Computed values

formula & symmetry & system & method & electronic heat capacity coefficient γ [mJ/(mol K²)] \\
\hline
Co4Pt5Zn intermetallic & P4/mmm, No. 123 & - & PBEsol+DMFT & 223.1 \\
WRhO4 (tungsten rhodium oxide) & Cmmm, No. 65 & - & PBEsol+DMFT & 3.462 \\
Sc3TiSn2N2 (scandium titanium tin nitride) & P3m1, No. 156 & - & PBEsol+DMFT & 8.048 \\
CaRhCoP2 (calcium rhodium cobalt phosphide) & I-4m2, No. 119 & - & PBEsol+DMFT & 11.650 \\
Sr2Fe2As2N & C2/m & - & PBEsol+DMFT & 15.344 \\
Ba2TiNbO6 (barium titanium niobium oxide) & Fm-3m, No. 225 & at 4 GPa & PBEsol+DMFT & 8.42 \\
C15 Ni2Zr & - & - & PBEsol+DMFT & 8.628 \\
ScNb2O6 & P21/c & - & PBEsol+DMFT & 13.275 \\
molybdenum disulphide (MoS2) & R-3m, No. 166 & - & PBEsol+DMFT & 3.228 \\
TaFe4Pd & F-43m & - & PBEsol+DMFT & 156.24 \\
HfTi3Zr4O4 (hafnium titanium zirconium oxide) & P3m1, No. 156 & - & PBEsol+DMFT & 10.07 \\
RhAl3 intermetallic & P6_3/mmc, No. 194 & (0001) slab, 3.9 Å film & PBEsol+DMFT & 11.948 \\
WRuCu intermetallic & I4mm, No. 107 & -2% biaxial strain in the (110) plane & PBEsol+DMFT & 8.730 \\
Ta2Nb & - & (10-10) film, about 12 Å thick ({211} on the underlying cubic axes), with V for the outermost Ta & PBEsol+DMFT & 26.115 \\
HfPd2In intermetallic & P4/mmm, No. 123 & -1.5% uniaxial strain along [100] & PBEsol+DMFT & 4.796 \\
MgVRh2 intermetallic & Fm-3m, No. 225 & - & PBEsol+DMFT & 18.600 \\
HfFeCoGa intermetallic & F-43m, No. 216 & - & PBEsol+DMFT & 1.496 \\
Mn2Ga2Si (manganese gallium silicide) & P-3m1, No. 164 & - & PBEsol+DMFT & 81.05 \\
ZrPd2Au & I4/mmm & (100) surface, 6.0 Å film & PBEsol+DMFT & 11.700 \\
Fe4Ca2B4ON & Cmmm, No. 65 & - & PBEsol+DMFT & 60.41 \\
PdAg2F5 (palladium silver fluoride) & C2/m, No. 12 & - & PBEsol+DMFT & 31.008 \\
PtRhCo8 intermetallic & P4/m, No. 83 & +1% biaxial strain in the (001) plane & PBEsol+DMFT & 155.2 \\
WCo5 intermetallic & Cmmm, No. 65 & +1.2% biaxial strain in the (001) plane & PBEsol+DMFT & 36.468 \\
Mo2InC (molybdenum indium carbide) & P-6m2, No. 187 & - & PBEsol+DMFT & 6.524 \\